When Ba2HoCu2CoO7 [#47] is calculated with r²SCAN+U, the mass density is 7.08 g/cm^3 and the E_compound − E_competing phases is 26 meV per atom. When V2MoS4Se2 [P-6m2] is calculated with rev-vdW-DF2, the DOS within ~0.2 eV of EF is 0.512 states/eV per atom, the spin polarization ratio near the Fermi energy is -38.19 % and the maximum spin magnetic moment on a single atom is 0.676 μB. When Sc2Hf2Sn2C [#139] is calculated with r²SCAN, the bulk modulus is 100 GPa. When a (11-20)-oriented ScRu2CoGa4 surface [#166] (film thickness 6.4 Å) is calculated with r²SCAN, the E_surf is 1.52 J m-2. When Ba3SrFe2Se9 [#156] (at p = 3 GPa) is calculated with WC (remark: not the ground state), the DOS within ~0.4 eV of EF is 0.741 states/eV per atom, the spin polarization ratio near the Fermi energy is 0.21 % and the maximum spin magnetic moment on a single atom is 2.713 μB. When Y2PtTe [#166] is calculated with r²SCAN+rVV10, the D(EF) is 0.59 per eV per atom. We ran r²SCAN on CuMgPu2O8 [#65] and found that its electron effective mass along a is 1.1 m0, its me*[010] is 1.6 m0 and its electron m* (∥ c) is 3.2 m0. We ran r²SCAN, for the best-conducting or the mean polarisation on Nd4InTe3 [#139] (remark: above a zero of ε1 at 0.71 eV that is too damped to count) and found that its lowest plasmon excitation energy (polarization-averaged or polarized along the best-conducting direction) is 13.76 eV.